First-principles data

According to DFT (r2SCAN), FeCu₃ (P4/mmm, No. 123) has a C11 of 291 GPa, a C12 of 63.2 GPa, a C13 of 132 GPa, a C33 of 217 GPa, a C44 of 95.4 GPa and a C66 of 24.1 GPa. At the r2SCAN+rVV10 level, the (101) surface of Tl9BiTe6 (I4/m) shows a surface energy γ of 0.32 J m⁻². At the r2SCAN+U level, CoFeF₄ (P2₁/c, No. 14) (absolute temperature 300 K) shows a κph of 8.6 W m⁻¹ K⁻¹, a phonon thermal conductivity of the isotopically pure crystal of 8.6 W m⁻¹ K⁻¹, a lattice thermal conductivity κL for 100 nm grains of 6.7 W m⁻¹ K⁻¹, a thermal diffusivity of the lattice of 2.9 mm²/s, an isochoric volumetric heat capacity of 2.98 MJ/(m³ K) and a heat-capacity-weighted anharmonic linewidth-to-frequency ratio in percent of 2.5. According to PET-MAD-S 1.6 (machine-learned potential), BaSb₃ (P2₁/c, No. 14) (under biaxial strain of -1.2% in the (001) plane) has a cell volume per atom of 36.5 Å^3/atom. At the DFT (r2SCAN) level, ordered W₀.₅Mo₀.₅ (Cm, No. 8) shows an imaginary part of the interband dielectric function at 3 eV of 25 and an imaginary part of the interband dielectric function at 5 eV of 26. According to MS1, Se substituting for O in SrSiO3 (Pm-3m) (1 in 24) (remark: doubtful: it includes the strain energy of another functional's geometry) has a ΔE_sub of 6.61 eV. At the DFT (r2SCAN) level, BaSrCaMg (P4mm, No. 99) shows a magnitude of the Sr quadrupole coupling constant of 6.46 MHz, a highest nuclear quadrupole resonance frequency of strontium of 1.08 MHz, a zz component of the Ca electric-field-gradient tensor in its principal axis system of 0.10 ×10²¹ V/m², an EFG asymmetry parameter η at the Ca site of 0.00, a magnitude of the Ca quadrupole coupling constant of 0.097 MHz and a highest nuclear quadrupole resonance frequency of calcium of 0.021 MHz. At the DFT (r2SCAN) level, ScGaO₃ (R3̄, No. 148) (absolute temperature 300 K) shows a median phonon MFP for thermal transport of 54 nm, a median vg of heat-carrying phonons of 4.3 km/s and a median heat-carrier lifetime of 10 ps. According to r2SCAN+rVV10, Bi₃Te₂Cl₁₀ (P1̄, No. 2) has a closest Bi–Cl contact distance of 2.48 angstrom and a minimum Te–Te interatomic distance of 2.69 angstrom. At the DFT (r2SCAN) level, MgW4Ir5 (P4/mmm) shows a bulk modulus B0 of 286 GPa. According to r2SCAN shifted to the HSE06 gap, Y₂CuAuO₄ (P6̄m2, No. 187) has a n∞ of 2.15, an optical dielectric constant of 4.61, a refractive index n (λ = 589 nm) of 2.24, a long-wavelength birefringence of 0.131, a birefringence at 589 nm of 0.180 and an Abbe's number of 16. At the r2SCAN+rVV10 level, CoF₂ (110) [P4₂/mnm] on a TcP₃ (100) [Pnma] substrate shows an ideal work of separation of 0.979 J m⁻², a d_min (film–substrate) of 2.23 angstrom and an interface dipole Δ of 1.00 eV. According to hybrid DFT (HSE06), the (101) surface of RbPrTe4 (P4/nbm) (ending in Te over Te and RbPr, from the bulk band edges) (remark: 4f levels left out) has a conduction band minimum below the vacuum level of 3.21 eV. At the PBE+D3 level, matlockite-type lead fluorobromide shows a shear modulus of a randomly oriented polycrystal of 17.9 GPa, an orientation-averaged Young's modulus of 47.3 GPa, an isotropic transverse contraction ratio of 0.324, a C11 of 75.2 GPa, a C12 of 40.5 GPa and a C13 of 36.6 GPa. At the DFT (r2SCAN) level, the (110) surface of La3YO6 (Ia-3) (ending in LaO2 over Y2O2, from the bulk band edges) shows a conduction band minimum below the vacuum level of 1.29 eV. According to r2SCAN+rVV10, K2LiSbI6 (R3) has a ΔEf of -1.07 eV per atom. According to DFT (r2SCAN), β-ZrSi (Cmcm) has a bulk modulus B0 of 149 GPa. According to r2SCAN, against HSE06's band edges, H at an interstitial site in Ba₃Sn₂P₄ (P2₁/c, No. 14) has a donor energy level below the bottom of the conduction band of 0.24 eV, a depth of the defect's deepest level from the nearer band edge of 0.24 eV, an acceptor transition level relative to the valence band maximum of 1.13 eV and a H⁺ interstitial formation energy at the valence band edge of 0.02 eV. At the r2SCAN+rVV10 level, GeBr₂ (germanium dibromide) (P2₁/c, No. 14) shows a convex hull distance ΔE_hull of 0.0 meV atom⁻¹, a cohesive energy of the solid of 2.90 eV per atom and a D_calc of 4.32 g/cm³. According to r2SCAN+rVV10, ordered W₀.₂₅Mo₀.₇₅Se₂ (P6̄m2, No. 187) has a rate of change of the band gap with pressure of -86.6 meV/GPa, a calculated slope of Eg versus the natural logarithm of volume of 3.37 eV, a calculated hydrostatic deformation potential of the lowest direct gap (dE/d ln V) of -1.23 eV and a B of 39.0 GPa. According to r2SCAN+U+rVV10, Ni₁₈O₁₇(OH)₂ (R3̄m, No. 166) has a bulk modulus B0 of 179 GPa. According to SevenNet-0 (machine-learned potential), Co₅Ru₂ (C2/m, No. 12) has a softest optical mode frequency at q = 0 (negative if unstable) of 88.47 1/cm. At the r2SCAN+rVV10 level, C₁₈H₁₈OSi (P2₁, No. 4) shows a convex hull distance ΔE_hull of 211 meV atom⁻¹, a cohesive energy of the solid of 5.03 eV per atom and a D_calc of 1.30 g/cm³. According to DFT (r2SCAN), Nb6InSn (Pm-3) has a cell volume per atom of 18.7 Å^3/atom. At the DFT (r2SCAN) level, La₂Ag₇Al₃ (P2/m, No. 10) shows a C11 of 135 GPa, a C12 of 66.1 GPa, a C13 of 57.7 GPa, a C22 of 156 GPa, a C23 of 60.1 GPa and a C33 of 139 GPa. According to DFT (r2SCAN), CoRuIr₃ (C2/m, No. 12) has a rigidity modulus of 161 GPa, a Young's modulus of 414 GPa, a negative ratio of transverse to axial strain of 0.29, a D_calc of 18.1 g/cm³, a B of 324 GPa and a universal elastic anisotropy (AU) of 0.23. At the DFT (r2SCAN) level, PdCuAu₂ (Fm3̄m, No. 225) shows a cell volume per atom of 15.5 Å^3/atom. According to DFT (r2SCAN), Sr₅VN₅ (Pbcm, No. 57) has a 3d-projected electron count per V site in the occupied bands of 3.2, an occupied V 3d band center relative to the valence band maximum of -2.41 eV, a 2p-projected electron count per N site in the occupied bands of 4.6 and an occupied N 2p band center relative to the valence band maximum of -1.40 eV. According to r2SCAN+rVV10, YInGa2Cl6 (R3) has a cell volume per atom of 28.5 Å^3/atom. At the DFT (r2SCAN) level, Sr₂CuSi (R3m, No. 160) shows a ΔEf of -0.35 eV per atom. According to r2SCAN+rVV10 with HSE06 band edges, Hg vacancy in Hg2CdS3 (Cc) (site 4a at 0 0.25 0.5, in the growth that favours it most) (remark: further charges may be stable) has a formation energy in the +4 charge state with the Fermi level at the valence band maximum of 0.63 eV, a formation energy in the +3 charge state with the Fermi level at the valence band maximum of 0.98 eV, a formation energy in the +2 charge state with the Fermi level at the valence band maximum of 0.96 eV, a formation energy in the +1 charge state with the Fermi level at the valence band maximum of 1.48 eV, a formation energy in the 0 charge state with the Fermi level at the valence band maximum of 1.68 eV and a formation energy in the -2 charge state with the Fermi level at the valence band maximum of 2.94 eV. According to r2SCAN shifted to the HSE06 gap, Cs₂Sn(IO₃)₆ (R3̄, No. 148) has a n∞ of 1.94, an optical dielectric constant of 3.76, a refractive index n (λ = 589 nm) of 1.99, a long-wavelength birefringence of 0.093, a birefringence at 589 nm of 0.100 and an Abbe's number of 25.